First-principles data

Formula	Space group	Method	Result
InSbTe4	C2/m, monoclinic	PET-OMAD-S (machine-learned potential)	volume of the unit cell (12 atoms) 359.3 Å³; volume per atom 29.94 Å³
YbGeI4	C2/m, monoclinic	r²SCAN+rVV10	cell volume V 448.9 Å³; number of atoms in the cell 12
La24HfTi11O60	Pm	r²SCAN	volume of the unit cell (96 atoms) 1495 Å³
ordered PbHf0.5Ti0.5O3	P4/mmm, tetragonal	r²SCAN	unit-cell volume (10 atoms) 131.9 Å³
Cu	Fm-3m	MS2	conventional cell volume (4 atoms) 45.17 Å³
MgSb2S4	C2/m	r²SCAN+rVV10	unit cell volume (Z = 2) 361.3 Å³
NiTh5N4	R3m	r²SCAN	conventional cell volume (hexagonal axes) 553.8 Å³; number of atoms in the cell 30
RbAuH2S2	Pm, monoclinic	r²SCAN	volume of the conventional unit cell (6 atoms) 131.9 Å³; volume per atom 21.99 Å³
MgTiCu2Ga2	P-3m1, trigonal	r²SCAN+D3(BJ)-ATM+SOC	volume of the conventional unit cell 89.23 Å³; number of formula units Z 1
RuPtAgAl	F-43m, cubic	WC	cell volume 235.4 Å³; number of formula units Z 4
KSrVO4	Pnma, orthorhombic	r²SCAN	cell volume 431.5 Å³; number of formula units Z 4
HfSiS	P4/nmm, tetragonal	r²SCAN	cell volume V 99.60 Å³; number of formula units Z 2; volume per atom 16.60 Å³
Cs2KPbF6	Fm-3m	r²SCAN	unit cell volume 864.8 Å³; number of atoms in the cell 40
UCaO4	R-3m	PET-OMat-S (machine-learned potential)	volume of the unit cell (hexagonal axes) 234.2 Å³; number of formula units Z 3
In2SSe2	I41md, tetragonal	LDA	volume of the unit cell 637.7 Å³; number of atoms in the cell 20
Cd2HgO3	Imm2, orthorhombic	r²SCAN	conventional cell volume (12 atoms) 201.2 Å³
TiSi2O6	C222, orthorhombic	PET-MAD-S 1.6 (machine-learned potential)	unit-cell volume 280.6 Å³; number of formula units Z 2
Ta4Ni2C	Fd-3m, cubic	r²SCAN	cell volume V (Z = 16) 1567 Å³
Sc2Ge	P4/nmm	r²SCAN+rVV10	unit-cell volume (Z = 2) 122.6 Å³
CoSnO3	R-3, rhombohedral	GGA-PBE	unit cell volume (hexagonal axes) 351.4 Å³; number of atoms in the cell 30
Pt5Ag3	Amm2	r²SCAN	unit cell volume 253.9 Å³; number of formula units Z 2
Na2O	Pn-3m, cubic	GGA-PBEsol	volume of the unit cell (6 atoms) 125.4 Å³
In5N4P	R3m, rhombohedral	GGA-PBEsol	cell volume V (hexagonal axes, 30 atoms) 515.1 Å³; volume per atom 17.17 Å³
zircon-type BiVO4	-	BEEF-vdW	cell volume (24 atoms) 359.3 Å³; volume per atom 14.97 Å³